| compound | space group | system | theory | result |
|---|---|---|---|---|
| LaNiCuIn$_5$ | Imm2 | - | r2SCAN meta-GGA | interband ε2 (3 eV) 18; interband ε2 (5 eV) 6.5 |
| R3m BaTiO3(11-20) on Pnma LaFeO3(100) | - | - | r2SCAN+rVV10 with HSE06 band edges | valence offset (film less substrate) -1.10 eV; conduction offset (film less substrate) -1.09 eV |
| CsSrSb | P4/nmm | - | DFT-LDA | mean electron mass 0.19 m_e |
| Ca$_2$NiTiO$_6$ | R$\bar{3}$ | - | r2SCAN meta-GGA | r2SCAN gap without the coupling 1.08 eV |
| YNb$_3$O$_6$ | C2/m | - | r2SCAN meta-GGA | volume 12.9 Å³/atom |
| two-layer pseudowollastonite (CaSiO$_3$) | - | +1% biaxial strain in the (001) plane | HSE06 hybrid DFT | computed band gap 6.44 eV |
| Fe$_3$Co$_4$Cu | P4/mmm | - | r2SCAN meta-GGA | density of states within about 0.4 eV of the Fermi level 0.510 states/eV per atom; spin polarisation near the Fermi level -46.67 %; largest spin moment on one atom 2.949 μB |
| Y$_4$IrSe$_2$ | Cmcm | - | r2SCAN+rVV10 | resistivity times mean free path along worst axis 54.5 ×10⁻¹⁶ Ω m²; spin polarisation of current 23 % |
| BaPbBe2F8 | C2/m | - | r2SCAN shifted to the HSE06 gap+SOC | refractive index at long wavelengths 1.53; electronic permittivity 2.33; refractive index at 589 nm 1.54; birefringence at long wavelengths 0.029; birefringence at 589 nm 0.029; Abbe number 54 |
| NiRuSe4 | P21/c | - | r2SCAN meta-GGA | rms displacement along one axis at 0 K (Ni) 0.044 Å; rms displacement along one axis at 0 K (Ru) 0.031 Å; rms displacement along one axis at 0 K (Se) 0.036 Å |
| Mn$_2$GeI$_6$ | P$\bar{3}$1m | - | r2SCAN+U+rVV10 shifted to the HSE06 gap | onset of direct absorption at 1 per μm 3.55 eV; computed onset above band gap 0.21 eV; onset of direct absorption at 10 per μm 3.58 eV; direct absorption at 589 nm 0.00 per μm; efficiency of an ideal solar cell 0.5 μm thick by direct absorption 1.0 % |
| KBa$_2$Cr$_2$F$_{11}$ | I4/mmm | - | r2SCAN+U | quadrupole coupling size (Ba) 20.2 MHz; highest NQR line (Ba) 10.1 MHz; field gradient Vzz (Cr) 0.66 ×10²¹ V/m²; field gradient's asymmetry (Cr) 0.00; quadrupole coupling size (Cr) 2.39 MHz; highest NQR line (Cr) 1.19 MHz |